## orthorhombic Fr₃NaBrCl₃ (Amm2)
HSE06 results
V/N: 41.8 Å3/atom

## rutile GeO2 (P42/mnm), Al on Ge's site next to N on O's site
HSE06 results
total magnetisation (charge state -1): 1 μB
total magnetisation (charge state -2): 0 μB

## monoclinic Ga₂AlAsSe₃ (010) surface (Cm), thickness t = 3.9 Å
HSE12 results
E_vac − E_CBM: 3.03 eV

## hexagonal intermetallic YbZnPb (P6₃mc)
r2SCAN results
real part of the dielectric function at 633 nm: 25
imaginary part of the dielectric constant at a wavelength of 633 nm: 23